compound; space group; theory; mean Bader charge (Y) [e]; mean Bader charge (Sn) [e]; mean Bader charge (Ge) [e]
monoclinic Y4Sn2Ge; C2/m, no. 12; r²SCAN; 1.52; -1.92; -2.24